Simulation summary

According to r2SCAN+D3, B2 NaF has a magnetic moment of 0.00 μB per formula unit.

At the r²SCAN level, CdZrO3 (R3c) shows a magnetic moment of 0.00 μB per formula unit.

At the r²SCAN level, the Li-Ni-Cu compound Li₂NiCu₃ (R3̄m, #166) shows a magnetic moment of 0.00 μB per formula unit.

At the r²SCAN level, LiCeGe₂ (lithium cerium germanide) (Pnma, #62) shows a magnetic moment of 1.1 μB per formula unit.

According to r²SCAN, SrLaSi3 (Cmcm) has a magnetic moment of 0.23 μB per formula unit.

At the B3LYP level, As8 In3 O32 Tl1 Y4 (I4̄2m, #121) shows a magnetic moment of 0.00 μB per formula unit.

At the r²SCAN level, NaSbS2 (P2/c) shows a magnetic moment of 0.00 μB per formula unit.

According to r²SCAN, BaCa2P2 (I4/mmm) has a magnetic moment of 0.00 μB per formula unit.

At the r2SCAN+U level, Ba2NiMnClF7 (P21/m) shows a magnetic moment of 3.0 μB per formula unit.

According to r2SCAN+U, V₂MoO₅ (vanadium molybdenum oxide) (C2/m, #12) (remark: the magnetic order is undecided) has a magnetic moment of 0.00 μB per formula unit.

At the r²SCAN level, Ba4 Ge1 Se2 (I4̄2d, #122) shows a magnetic moment of 0.00 μB per formula unit.

At the r²SCAN level, Sr₂YFe₃O₈ (strontium yttrium iron oxide) (P4/mmm, #123) shows a magnetic moment of 0.00 μB per formula unit.

According to optPBE-vdW, the Pt-Ti-Cu-Al compound PtTiCuAl (P4₂/mmc, #131) (remark: another spin order may be lower) has a magnetic moment of 0.68 μB per formula unit.

According to r2SCAN+rVV10, Bi₂CoAlO₆ (bismuth cobalt aluminum oxide) (Pmm2, #25) (remark: not the ground state) has a magnetic moment of 4.0 μB per formula unit.

At the rVV10 level, Mn₃B₄ (manganese boride) (Immm, #71) shows a magnetic moment of 2.05 μB per formula unit.

According to PBE0, BaZnF₄ (barium zinc fluoride) (Cmc2₁, #36) has a magnetic moment of 0.00 μB per formula unit.